Computed values

With r²SCAN+rVV10, we obtain for SrI2 (Pnma) a hole effective mass along a of 1.2 mₑ, a hole eff. mass (b direction) of 1.4 mₑ and an effective mass of holes in the c direction of 1.5 mₑ. With r²SCAN+U, we obtain for NiMnP2O7 (C2, monoclinic) a hole eff. mass (b direction) of 9.2 mₑ and a hole effective mass at 31° from the a* axis of 14 mₑ. Calculations on K3TbGe3O8(OH)2 (Pnma) with r2SCAN meta-GGA yield an effective mass of holes in the c direction of 9.5 mₑ, a hole effective mass along a of 22 mₑ and a hole eff. mass (b direction) of 42 mₑ. Calculations on Ca3Si9B36C (R3m, rhombohedral) with r2SCAN meta-GGA yield a m* of holes parallel to the (001) plane of 0.97 mₑ and an effective mass of holes in the c direction of 0.72 mₑ. With r²SCAN+rVV10, we obtain for Ga2HfCl4F2 (C2/m, monoclinic) an effective mass of holes in a direction inclined at 15° to [10−1] of 0.89 mₑ, a hole eff. mass (b direction) of 4.2 mₑ and an effective mass of holes in a direction inclined at 23° to [101] of 5.6 mₑ. Calculations on BaAg2S2 (I4_1/amd, tetragonal) with r²SCAN+rVV10 yield a m* of holes parallel to the (001) plane of 0.56 mₑ and an effective mass of holes in the c direction of 2.5 mₑ. Calculations on Ba2MgAsP (Cmc2_1, orthorhombic) with r²SCAN+rVV10 yield a hole effective mass along a of 0.47 mₑ, a hole eff. mass (b direction) of 1.2 mₑ and an effective mass of holes in the c direction of 1.5 mₑ. Calculations on Ba3Ga2SnO8 (P-3m1, trigonal) with r2SCAN meta-GGA yield a m* of holes parallel to the (001) plane of 7.7 mₑ and an effective mass of holes in the c direction of 9.2 mₑ. With r2SCAN meta-GGA, we obtain for Li2PdSe2 (Cmc2_1, orthorhombic) an effective mass of holes in the c direction of 0.70 mₑ, a hole effective mass along a of 1.6 mₑ and a hole eff. mass (b direction) of 1.8 mₑ. Calculations on HgPu(PO4)2 (C2/m) with r2SCAN meta-GGA yield a hole eff. mass (b direction) of 0.94 mₑ and a hole effective mass along a of 7.2 mₑ. With r2SCAN meta-GGA, we obtain for Tb2Te4O11 (C2/c, monoclinic) a hole effective mass mh* at 7° from [001] of 1.1 mₑ, a hole eff. mass (b direction) of 4.4 mₑ and a hole effective mass at 7° from the a* axis of 5.8 mₑ. Calculations on AgAsOF4 (P2_1/c, monoclinic) with r2SCAN meta-GGA yield a hole eff. mass (b direction) of 5.2 mₑ and a hole effective mass along a of 10 mₑ.